Simulation summary

Within G₀W₀@r²SCAN, ilmenite-type LiAsO3 in R-3 (start: r²SCAN) is found to have a smallest direct quasiparticle gap from G0W0 on top of r2SCAN of 7.58 eV and an energy difference between the lowest direct and fundamental quasiparticle gaps (G₀W₀, r²SCAN starting point) of 0.22 eV.
Within G₀W₀@r²SCAN, Ga2SrGeSiO8 in P21/c (start: r²SCAN) is found to have a smallest direct quasiparticle gap from G0W0 on top of r2SCAN of 6.69 eV and an energy difference between the lowest direct and fundamental quasiparticle gaps (G₀W₀, r²SCAN starting point) of 0.00 eV.
Within G₀W₀@r²SCAN, BeP2 in Pna21 (start: r²SCAN) is found to have a smallest direct quasiparticle gap from G0W0 on top of r2SCAN of 2.72 eV and an energy difference between the lowest direct and fundamental quasiparticle gaps (G₀W₀, r²SCAN starting point) of 0.52 eV.
Within G₀W₀@r²SCAN, Ag16B15NO32 in P1 (start: r²SCAN) is found to have a smallest direct quasiparticle gap from G0W0 on top of r2SCAN of 2.96 eV and an energy difference between the lowest direct and fundamental quasiparticle gaps (G₀W₀, r²SCAN starting point) of 0.00 eV.